CHGNet 0.3.0 (machine-learned potential) run on NiSc [Pm-3m] finished: unit cell volume = 31.72 Å³, number of atoms in the cell = 2
rev-vdW-DF2 run on Mn₂Sb₂O₅ [P3̄m1, no. 164] finished: conventional cell volume = 122.9 Å³, number of atoms in the cell = 9, volume per atom = 13.65 Å³
DFT-r2SCAN run on L12 LuPt3 [Pm-3m] finished: volume of the unit cell = 66.52 Å³, number of atoms in the cell = 4, volume per atom = 16.63 Å³
DFT-PBEsol run on Ga₂Ag₂TeSe₃ [Fmm2, no. 42] finished: unit cell volume = 819.0 Å³, number of formula units Z = 4
TM run on CuPt-ordered GaP₀.₅As₀.₅ [R3m, no. 160] finished: cell volume V (hexagonal axes) = 254.4 Å³, number of atoms in the cell = 12, volume per atom = 21.20 Å³
DFT-PBEsol run on InCaCl₃ [Cmcm, no. 63] finished: cell volume = 545.4 Å³, number of atoms in the cell = 20, volume per atom = 27.27 Å³
r2SCAN+rVV10 run on Lu₂S₃ (lutetium(III) sulfide) [Pnma, no. 62] finished: unit cell volume = 400.8 Å³, number of formula units Z = 4
DFT-r2SCAN run on Sn (elemental tin) [Ia3̄, no. 206] finished: unit cell volume (16 atoms) = 515.0 Å³
DFT-PBEsol run on PdBaSiGe₂ [I4mm, no. 107] finished: volume of the conventional unit cell = 204.4 Å³, number of formula units Z = 2
DFT-r2SCAN run on Zn₂RbF₆ [P3̄1m, no. 162] finished: volume of the unit cell = 146.9 Å³, number of formula units Z = 1, volume per atom = 16.32 Å³
DFT-PBEsol run on Au₅Y [P6/mmm, no. 191] finished: cell volume = 118.7 Å³, number of atoms in the cell = 6
r2SCAN+rVV10 run on Ti3Ru3P2S [P-6] finished: unit cell volume (Z = 1) = 121.5 Å³